DFT-r2SCAN gives monoclinic Ca3Zn2P4 (space group C2/m, No. 12) a volume of the conventional unit cell of 365.4 Å³ and a number of atoms in the cell of 18. DFT-r2SCAN predicts that pyrite-type PdSb2 has a unit cell volume (Z = 4) of 277.6 Å³ and a volume per atom of 23.13 Å³. DFT-r2SCAN gives Pd8Au2B (space group Imm2) a unit cell volume of 328.0 Å³ and a number of formula units Z of 2. SevenNet-0 (machine-learned potential) predicts that orthorhombic Hg2SeTe (space group Pmc21, No. 26) has a conventional cell volume of 271.9 Å³ and a number of formula units Z of 2. PET-OMat-S (machine-learned potential) predicts that rhombohedral Ni (space group R-3m, No. 166) has a volume of the conventional unit cell (hexagonal axes) of 97.17 Å³ and a number of atoms in the cell of 9. DFT (LDA) predicts that cubic ZrO2 (space group Fm-3m, No. 225) has a cell volume of 126.9 Å³, a number of atoms in the cell of 12 and a volume per atom of 10.57 Å³. DFT-r2SCAN gives rhombohedral Mg3Cu8Ga (space group R3m, No. 160) a unit cell volume (hexagonal axes, Z = 3) of 493.9 Å³. DFT-PBEsol gives cubic B4SbAs3 (space group P-43m, No. 215) a unit-cell volume of 117.3 Å³, a number of formula units Z of 1 and a volume per atom of 14.67 Å³. MACE-MPA-0 (machine-learned potential) gives tetragonal Ta5Mn4Rh (space group P4/mmm, No. 123) a cell volume V of 146.9 Å³ and a number of formula units Z of 1. PW91 predicts that hexagonal AlCu (space group P63/mmc, No. 194) has a volume of the conventional unit cell of 62.27 Å³ and a number of formula units Z of 2. r2SCAN+rVV10 predicts that trigonal La2GdO3 (space group P-3m1, No. 164) has a cell volume V (Z = 1) of 96.12 Å³. DFT-r2SCAN gives tetragonal TiNbReHg (space group P4/nmm, No. 129) a volume of the conventional unit cell of 140.4 Å³ and a number of atoms in the cell of 8. PET-MAD-S 1.6 (machine-learned potential) gives trigonal Ga3NPAs (space group P3m1, No. 156) a cell volume V (Z = 1) of 107.7 Å³. r2SCAN+D3(BJ)-ATM+SOC predicts that YLiGe (space group P63mc) has a cell volume V of 118.5 Å³ and a number of formula units Z of 2. DFT-r2SCAN gives YZr2As3 (space group Immm) a unit-cell volume of 258.6 Å³ and a number of atoms in the cell of 12. PET-OMat-S (machine-learned potential) predicts that rhombohedral ordered GeS0.5Te0.5 (space group R3m, No. 160) has a cell volume (hexagonal axes) of 295.7 Å³ and a number of atoms in the cell of 12.